{"formula": "Hf2ZrN4", "sg": "Fd-3m", "xc": "r²SCAN", "volume of the unit cell (Z = 8) [Å³]": 747.0}
{"formula": "SnSi3", "sg": "P3m1", "xc": "GGA-PBE", "volume of the unit cell [Å³]": 95.82, "number of atoms in the cell": 4}